trigonal CaMg5As4 [P-3m1, #164], biaxially strained by +1% in the (0001) plane by hybrid DFT (HSE06) -> calculated E_gap 1.54 eV
C15H14N2O4 [C2/c] by r²SCAN+rVV10 -> calculated E_gap 3.22 eV
tetragonal ordered In0.25Al0.75P0.5As0.5 [P-4m2, #115], -1% uniaxial deformation along [110] by DD-RSH-CAM -> calculated E_gap 1.96 eV
orthorhombic ordered Al0.5In0.5OCl [Pmm2, #25] by DD-RSH-CAM -> calculated E_gap 6.60 eV
Nb8Mo [I4/mmm] by DFT-PBEsol -> calculated E_gap 0.00 eV
hexagonal FeGa2Si [P63/mmc, #194], biaxially strained by -3.6% in the (0001) plane by HISS -> calculated E_gap 0.00 eV
Fe9O10 [P-1] by r²SCAN+U -> calculated E_gap 1.20 eV
monoclinic FeTa2TeS5 [Cm, #8] by PBEsol+DMFT -> calculated E_gap 0.00 eV